Computed values

When P42/mnm MoO2(100) on P63/m AcBr3(10-10) is calculated with r2SCAN+rVV10, the smallest cross-interface atomic separation is 2.61 angstrom and the interfacial dipole is 0.22 eV.
We ran r2SCAN meta-GGA on Zn4P6ON12 in I-43m, #217 and found that its max. thickness-shear k² is 0.1 %, its maximum effective transverse piezoelectric coefficient e31,f is 0.09 C m⁻² and its maximum harvesting FOM (e31,f)²/(ε_0ε_r) is 0.1 GPa.
We ran HISS on a (11-20) slab of In2Ga2STe3 in R3m, #160 (6.2 Å thick) and found that its surface ionization potential is 5.1 eV.
We ran r2SCAN with HSE06 band edges on a Ba vacancy defect in Ba2ZnF6 in I4/mmm, #139 (Δμ at the growth limit of lowest defect ΔHf) (remark: further charges may be stable) and found that its E_form (EF at midgap) is -2.08 eV.
We ran r2SCAN+U on MnSe2O5 in Pbcn, #60 (at T = 300 K) and found that its κL,a is 2.0 W/mK, its lattice contribution to the b-axis thermal conductivity is 1.4 W/mK and its LTC along the c-axis is 1.9 W/mK.
We ran HSE12 on Cr3Rh in Pm-3m, #221 and found that its DOS within ~0.2 eV of EF is 0.679 states/eV per atom and its mean Fermi velocity ⟨vF⟩ is 5.961 10⁵ m/s.
When Mn2Ni3Zn in P4/mmm, #123 is calculated with r2SCAN meta-GGA, the worst-axis ρ0λ is 13.8 ×10⁻¹⁶ Ω m² and the transport spin polarisation is 89 %.
When KInP in C2/m, #12 is calculated with r2SCAN+rVV10, the bulk modulus B is 32 GPa.
We ran r2SCAN meta-GGA on Cs2Ca2P6O18·2H2O in P21/c, #14 and found that its distance to the convex hull is 19 meV/atom, its cohesive energy (E_coh) is 5.06 eV per atom and its crystal density is 2.88 g/cc.
When La2Ru2Si2B in C2/m, #12 is calculated with r2SCAN meta-GGA, the bare intraband plasma frequency ħω_p is 2.63 eV, the minimum principal-axis bare plasma energy ħω_p,min is 1.82 eV, the lowest-energy plasmon is 14.90 eV, the total solar absorptance of an opaque surface is 54 %, the T_vis of a 10 nm film is 28 % and the energy width ΔE of the hyperbolic window is 0.00 eV.
We ran r2SCAN meta-GGA on Ag4InP10 in R3m, #160 (remark: metallic, and in good metals electrons carry most of the heat) and found that its Pugh's ductility index (B/G) is 2.46, its longitudinal sound velocity is 4.73 km s⁻¹, its transverse sound velocity is 2.43 km s⁻¹, its vm is 2.72 km s⁻¹, its ΘD is 297 K and its κL,min is 0.72 W/mK.
We ran r2SCAN with spin–orbit coupling on MgZn2N2 in P-3m1 (remark: The undoped crystal's own electrons and holes change the coefficient by 10 μV/K or more up to 10¹⁸ per cm³ at 600 K and up to 10¹⁹ at 900 K, and the second set's often at heavier doping and lower temperature too. Those values, of which some even have their sign reversed, hang on the gap, and on giving electrons and holes the same relaxation time. r2SCAN usually makes a gap too narrow. HSE06 gives these bands a gap of 1.45 eV) and found that its thermoelectric power of the undoped crystal at 600 K with density-of-states scattering is -536 μV/K and its thermoelectric power of the undoped crystal at 900 K with density-of-states scattering is -344 μV/K.